1. tetragonal YPtP2 [I-4m2, No. 119]: hybrid DFT (HSE06) bulk modulus 135 GPa
2. rhombohedral SnSiO3 [R-3, No. 148]: r2SCAN+rVV10 bulk modulus 54 GPa
3. Zr4Ir [I4/m]: DFT (r2SCAN) bulk modulus 115 GPa
4. trigonal PdGeTeO6 [P-31c, No. 163]: DFT (r2SCAN) bulk modulus 151 GPa
5. orthorhombic ordered Al0.5In0.25Ga0.25As0.25Sb0.75 [Amm2, No. 38]: PET-MAD-S 1.6 (machine-learned potential) bulk modulus 50 GPa
6. cubic HfPdNiGa [F-43m, No. 216]: DFT (r2SCAN) bulk modulus 172 GPa
7. monoclinic Y2Zr2N3 [C2/m, No. 12]: DFT (r2SCAN) bulk modulus 158 GPa
8. orthorhombic TaRu6Ga5 [Cmmm, No. 65]: DFT (r2SCAN) bulk modulus 238 GPa